r2SCAN meta-GGA gives lithium tetrafluoroaluminate (LiAlF4) (No. 15) a unit cell volume (24 atoms) of 281.3 Å³. MACE-MPA-0 (machine-learned potential) gives In3BN2P2 (P-4m2) a unit cell volume of 136.4 Å³ and a number of atoms in the cell of 8. MACE-MPA-0 (machine-learned potential) predicts that SiGe7 (No. 115) has a unit cell volume (8 atoms) of 183.3 Å³ and a volume per atom of 22.91 Å³. DFT-LDA predicts that Au3Sn (No. 225) has a unit cell volume of 290.8 Å³, a number of formula units Z of 4 and a volume per atom of 18.18 Å³. r2SCAN meta-GGA gives TiRhGe (No. 62) a unit cell volume of 181.0 Å³ and a number of atoms in the cell of 12. DFT-LDA predicts that Mg4Se3O (No. 215) has a unit cell volume (Z = 1) of 167.1 Å³. rVV10 predicts that CdNi2Br6 (P-31m) has a unit cell volume of 233.0 Å³ and a number of formula units Z of 1. TM predicts that Co2FeSn (No. 123) has a unit cell volume of 52.17 Å³ and a number of atoms in the cell of 4.